Simulation summary

Crystal; Symmetry; System; Method; Remark; Result
HfFe6Ga6; Immm, #71; -; PBEsol+DMFT at 600 K with a fixed double counting; -; "minimum of the magnetic-ion character at the VBM and at the CBM (DMFT, 0 if gapless or if the gap is set by a wide band) 0.00 %; site-averaged persistent magnetic moment μ_Fe in DMFT 1.47 μ_B"
K5Sr3Nb4Mo4O24; C2, #5; double counting: following, bands: pbesol, kelvin: 600; PBEsol+DMFT at 600 K; -; minimum of the magnetic-ion character at the VBM and at the CBM (DMFT, 0 if gapless or if the gap is set by a wide band) 0.00 %
TlCr3S5; C2/m; -; PBEsol+DMFT at 600 K with a fixed double counting; -; minimum of the magnetic-ion character at the VBM and at the CBM (DMFT, 0 if gapless or if the gap is set by a wide band) 46 %
MnNi7; Fm-3m, #225; j: 0.2, double counting: fixed, bands: pbesol, kelvin: 600; PBEsol+DMFT at 600 K with J = 0.2 eV and a fixed double counting; -; minimum of the magnetic-ion character at the VBM and at the CBM (DMFT, 0 if gapless or if the gap is set by a wide band) 0.00 %
FeCo3Ge; Cmcm, #63; -; PBEsol+DMFT at 600 K with a fixed double counting; -; minimum of the magnetic-ion character at the VBM and at the CBM (DMFT, 0 if gapless or if the gap is set by a wide band) 0.00 %
Ca3Ru4Ge4; I-43m, #217; -; r2SCAN+DMFT at 600 K with a fixed double counting; -; minimum of the magnetic-ion character at the VBM and at the CBM (DMFT, 0 if gapless or if the gap is set by a wide band) 0.00 %
TmCu3Ni4O12; Im-3; -; PBEsol+DMFT at 600 K; 4f levels left out; minimum of the magnetic-ion character at the VBM and at the CBM (DMFT, 0 if gapless or if the gap is set by a wide band) 0.00 %
CoO2; C2/m, #12; double counting: fixed, bands: pbesol, kelvin: 600; PBEsol+DMFT at 600 K with a fixed double counting; -; minimum of the magnetic-ion character at the VBM and at the CBM (DMFT, 0 if gapless or if the gap is set by a wide band) 0.00 %
Co3Cu2H3; I4/mmm, #139; double counting: fixed, bands: r2scan, kelvin: 600; r2SCAN+DMFT at 600 K with a fixed double counting; -; minimum of the magnetic-ion character at the VBM and at the CBM (DMFT, 0 if gapless or if the gap is set by a wide band) 0.00 %
Ca3CoMnO6; C2/c; double counting: fixed, bands: pbesol, kelvin: 600; PBEsol+DMFT at 600 K with a fixed double counting; -; minimum of the magnetic-ion character at the VBM and at the CBM (DMFT, 0 if gapless or if the gap is set by a wide band) 11 %
Mn2Fe3Al3; Immm, #71; -; PBEsol+DMFT at 600 K with a fixed double counting; -; "minimum of the magnetic-ion character at the VBM and at the CBM (DMFT, 0 if gapless or if the gap is set by a wide band) 0.00 %; site-averaged persistent magnetic moment μ_Mn in DMFT 2.80 μ_B"
VFeCo4Ga2; R-3m; -; r2SCAN+DMFT at 600 K with a fixed double counting; -; minimum of the magnetic-ion character at the VBM and at the CBM (DMFT, 0 if gapless or if the gap is set by a wide band) 0.00 %
TiMn2; P6_3/mmc, #194; j: 0.9, double counting: fixed, bands: r2scan, kelvin: 600; r2SCAN+DMFT at 600 K with J = 0.9 eV and a fixed double counting; -; minimum of the magnetic-ion character at the VBM and at the CBM (DMFT, 0 if gapless or if the gap is set by a wide band) 0.00 %
Cu2MnSiTe4; I-42m, #121; -; r2SCAN+DMFT at 600 K with a fixed double counting; -; "minimum of the magnetic-ion character at the VBM and at the CBM (DMFT, 0 if gapless or if the gap is set by a wide band) 7 %; site-averaged persistent magnetic moment μ_Mn in DMFT 4.49 μ_B"
CrS; C2/c; double counting: following, kelvin: 600; PBEsol+DMFT at 600 K; -; minimum of the magnetic-ion character at the VBM and at the CBM (DMFT, 0 if gapless or if the gap is set by a wide band) 0.00 %
MnZn2As2; R-3m, #166; u: 5.4, double counting: fixed, bands: r2scan, kelvin: 600; r2SCAN+DMFT at 600 K with U = 5.4 eV and a fixed double counting; -; minimum of the magnetic-ion character at the VBM and at the CBM (DMFT, 0 if gapless or if the gap is set by a wide band) 0.00 %
Ti15MnC13; R3m, #160; double counting: fixed, bands: r2scan, kelvin: 600; r2SCAN+DMFT at 600 K with a fixed double counting; -; minimum of the magnetic-ion character at the VBM and at the CBM (DMFT, 0 if gapless or if the gap is set by a wide band) 0.00 %
FeCo6; C2/m, #12; -; PBEsol+DMFT at 600 K with a fixed double counting; -; "minimum of the magnetic-ion character at the VBM and at the CBM (DMFT, 0 if gapless or if the gap is set by a wide band) 0.00 %; site-averaged persistent magnetic moment μ_Fe in DMFT 2.30 μ_B"